With r2SCAN, we obtain for Sc8SbAs3Te4 (space group R-3m) a size of the As NMR quadrupolar coupling CQ of 3.46 MHz and a max. NQR freq. (As) of 1.75 MHz. With r2SCAN, we obtain for NaGeH (space group P21/m) a size of the Ge NMR quadrupolar coupling CQ of 42.5 MHz, a max. NQR freq. (Ge) of 6.88 MHz, a principal component of the electric field gradient at the hydrogen site of 0.95 ×10²¹ V/m², an asymmetry parameter of the electric field gradient at H of 0.12, a size of the H NMR quadrupolar coupling CQ of 0.066 MHz and a max. NQR freq. (H) of 0.051 MHz. With r2SCAN, we obtain for LiSc2TaO6 (space group R3) a size of the Ta NMR quadrupolar coupling CQ of 1016 MHz and a max. NQR freq. (Ta) of 218 MHz. With r2SCAN+U, we obtain for K2CoF4 (space group C2/m) a size of the Co NMR quadrupolar coupling CQ of 99.0 MHz and a max. NQR freq. (Co) of 20.9 MHz. With r2SCAN, we obtain for KAlGeO4 (space group P63) a size of the Al NMR quadrupolar coupling CQ of 1.29 MHz, a max. NQR freq. (Al) of 0.387 MHz, a principal component of the electric field gradient at the germanium site of 1.42 ×10²¹ V/m², an asymmetry parameter of the electric field gradient at Ge of 0.00, a size of the Ge NMR quadrupolar coupling CQ of 6.71 MHz and a max. NQR freq. (Ge) of 1.12 MHz. With r2SCAN+rVV10, we obtain for CH4LaNaO7P2 (space group P21/c) a size of the La NMR quadrupolar coupling CQ of 41.6 MHz, a max. NQR freq. (La) of 8.89 MHz, a principal component of the electric field gradient at the carbon site of 0.14 ×10²¹ V/m² and an asymmetry parameter of the electric field gradient at C of 0.43. With r2SCAN+rVV10, we obtain for acetamide (C2H5NO) (space group R3c) a size of the N NMR quadrupolar coupling CQ of 2.68 MHz and a max. NQR freq. (N) of 2.28 MHz. Calculations on BaMg3Pd2 (space group Cmcm) with r2SCAN yield a size of the Pd NMR quadrupolar coupling CQ of 144 MHz and a max. NQR freq. (Pd) of 43.1 MHz. Calculations on LiInAs (space group P-3m1) with r2SCAN yield a size of the In NMR quadrupolar coupling CQ of 207 MHz, a max. NQR freq. (In) of 34.5 MHz, a principal component of the electric field gradient at the arsenic site of -6.09 ×10²¹ V/m², an asymmetry parameter of the electric field gradient at As of 0.00, a size of the As NMR quadrupolar coupling CQ of 45.8 MHz and a max. NQR freq. (As) of 22.9 MHz. Calculations on NiRh2Cu (space group P4mm) with r2SCAN yield a size of the Cu NMR quadrupolar coupling CQ of 3.08 MHz and a max. NQR freq. (Cu) of 1.54 MHz. With r2SCAN, we obtain for PrPd2Ge (space group Pnma) a size of the Ge NMR quadrupolar coupling CQ of 24.0 MHz and a max. NQR freq. (Ge) of 3.69 MHz. Calculations on SrCr(AsO4)2 (space group C2/m) with r2SCAN+U yield a size of the Cr NMR quadrupolar coupling CQ of 26.2 MHz, a max. NQR freq. (Cr) of 14.4 MHz, a principal component of the electric field gradient at the arsenic site of -6.98 ×10²¹ V/m², an asymmetry parameter of the electric field gradient at As of 0.57, a size of the As NMR quadrupolar coupling CQ of 52.5 MHz and a max. NQR freq. (As) of 27.6 MHz.